Zr₈AlIn intermetallic (P4/m) | HSE06 | conventional cell volume 222.6 Å³ | number of formula units Z 1
Hf₅Zr₃Ti intermetallic (P6̄2m) | r2SCAN | volume of the conventional unit cell (9 atoms) 196.7 Å³
lithium metaniobate (C2/m) | SevenNet-l3i5+D3(BJ) (machine-learned potential) | unit-cell volume 239.7 Å³ | number of formula units Z 4
SrIn (P63/mmc) | r²SCAN+D3(BJ)-ATM | unit-cell volume (8 atoms) 328.4 Å³
Sr2Au2Bi (P4/mbm) | MACE-MPA-0 (machine-learned potential) | volume of the unit cell 296.1 Å³ | number of formula units Z 2 | volume per atom 29.61 Å³
ordered AgTa₀.₅Nb₀.₅O₃ (R3̄) | r2SCAN | unit-cell volume (hexagonal axes) 363.5 Å³ | number of atoms in the cell 30
Ba₃Al₂In₄ intermetallic (C2/m) | SevenNet-l3i5 (machine-learned potential) | cell volume 590.0 Å³ | number of formula units Z 2 | volume per atom 32.78 Å³
corundum-type dititanium trioxide (R3̄c) | PBE | volume of the conventional unit cell (hexagonal axes) 315.6 Å³ | number of atoms in the cell 30
Nb₃WIr₂Pt₆ intermetallic (Pmm2) | r2SCAN | cell volume V 185.6 Å³ | number of formula units Z 1 | volume per atom 15.47 Å³
InAl3Sb4 (Pmm2) | LDA | cell volume V 239.3 Å³ | number of formula units Z 1 | volume per atom 29.91 Å³
RuRhCrFeP4 (Pm) | MACE-MPA-0 (machine-learned potential) | unit cell volume (Z = 1) 102.5 Å³
scandium titanium bismuth phosphide (ScTi₃Bi₂P₂) (P3m1) | r2SCAN | volume of the unit cell 157.4 Å³ | number of atoms in the cell 8 | volume per atom 19.68 Å³
Mg₂GdNi₉ intermetallic (R3̄m) | MS-B86bl (remark: doubtful) | volume of the conventional unit cell (hexagonal axes, 36 atoms) 472.7 Å³
mercury zinc selenide (HgZnSe₂) (I4̄2d) | HSE06 | unit cell volume 417.1 Å³ | number of formula units Z 4
HfZr2NbS8 (C222) | GFN1-xTB (tight binding) | unit cell volume (24 atoms) 534.4 Å³
cubic rubidium tetrahydridoborate (F4̄3m) | B3LYP | cell volume V (24 atoms) 355.2 Å³
ordered Ag₂Al₀.₅Ga₀.₅ (P321) | r2SCAN | unit cell volume (18 atoms) 298.8 Å³
KGaSn intermetallic (P6₃/mmc) | LDA | conventional cell volume (Z = 2) 182.8 Å³
MgAg intermetallic (P3m1) | EAM (force field) | volume of the unit cell (12 atoms) 235.4 Å³
NaCr2O4 (C2/m) | PBE | conventional cell volume (Z = 2) 163.8 Å³
sodium silver gold selenide (NaAgAu₂Se₂) (C2/m) | PET-OMat-S (machine-learned potential) | unit cell volume 341.6 Å³ | number of atoms in the cell 12 | volume per atom 28.47 Å³
W₂Pt intermetallic (I4/mcm) | N12 | unit cell volume 193.0 Å³ | number of atoms in the cell 12
ordered Mg₀.₅Cd₀.₅S (R3̄m) | PBE+D4 | conventional cell volume (hexagonal axes) 224.9 Å³ | number of atoms in the cell 12 | volume per atom 18.74 Å³
AlInAs2 (P-3m1) | LDA | conventional cell volume 189.4 Å³ | number of formula units Z 2
CdMgSeTe (R3m) | PBEsol | unit cell volume (hexagonal axes) 362.6 Å³ | number of formula units Z 3 | volume per atom 30.22 Å³
technetium nickel silicide (TcNiSi₂) (P2₁/m) | r2SCAN | cell volume 104.9 Å³ | number of formula units Z 2
LaHfNO2 (Pmma) | MACE-MPA-0+D3(BJ) (machine-learned potential) | unit cell volume 138.7 Å³ | number of formula units Z 2 | volume per atom 13.87 Å³
lanthanum platinum sulfide (La₂PtS) (R3̄m) | PBEsol | unit cell volume (hexagonal axes) 311.6 Å³ | number of atoms in the cell 12
W4Co8Ni3Pt (I4/mmm) | MACE-MPA-0 (machine-learned potential) | cell volume (Z = 2) 385.7 Å³
MoRu intermetallic (P6̄m2) | PBE | unit cell volume 29.44 Å³ | number of atoms in the cell 2
Pt14IrMoS16 (Cm) | r2SCAN | cell volume (64 atoms) 1108 Å³
Ta2Ti2CN3 (P3m1) | SCAN | volume of the unit cell 83.69 Å³ | number of formula units Z 1